{"compound": "tetragonal intermetallic Ti4Ru3Al", "space_group": "P4/mmm", "method": "DFT (PBEsol)", "conventional cell volume (Z = 1) [Å³]": 115.9}
{"compound": "NbRuO4", "space_group": "Cmmm", "method": "r2SCAN meta-GGA", "conventional cell volume [Å³]": 134.4, "number of formula units Z": 2}
{"compound": "SiO2", "space_group": "Ibam", "method": "Tersoff (force field)", "conventional cell volume [Å³]": 517.8, "number of atoms in the cell": 36, "volume per atom [Å³]": 14.38}
{"compound": "cubic intermetallic MgZrRu4", "space_group": "F-43m", "method": "r²SCAN+D3(BJ)-ATM", "conventional cell volume [Å³]": 381.2, "number of formula units Z": 4}
{"compound": "zinc aluminate spinel", "method": "MACE-MPA-0 (machine-learned potential)", "conventional cell volume (Z = 8) [Å³]": 547.0, "volume per atom [Å³]": 9.768}
{"compound": "tetragonal intermetallic TaMn2Pt", "space_group": "P4/mmm", "method": "r2SCAN meta-GGA", "conventional cell volume (Z = 1) [Å³]": 58.68}
{"compound": "tetragonal Fr2CsBiH2F4", "space_group": "I4/mmm", "method": "PET-MAD-S 1.6 (machine-learned potential)", "conventional cell volume (Z = 2) [Å³]": 520.0}
{"compound": "monoclinic caesium dihydrogen phosphate", "space_group": "P21/m", "method": "BEEF-vdW", "conventional cell volume [Å³]": 250.1, "number of atoms in the cell": 16, "volume per atom [Å³]": 15.63}
{"compound": "MgFeO2", "space_group": "I41/amd", "method": "OFR2", "conventional cell volume [Å³]": 150.9, "number of formula units Z": 4}
{"compound": "tetragonal Ga2S2Te", "space_group": "I41md", "method": "HSE06 hybrid DFT", "remark": "doubtful: the cell may not be fully relaxed", "conventional cell volume (20 atoms) [Å³]": 522.7}
{"compound": "Au5SiP", "space_group": "P4/mmm", "method": "MACE-MPA-0 (machine-learned potential)", "conventional cell volume (7 atoms) [Å³]": 127.5}
{"compound": "rock-salt SrSe", "space_group": "Fm-3m", "method": "revPBE", "conventional cell volume [Å³]": 257.2, "number of formula units Z": 4}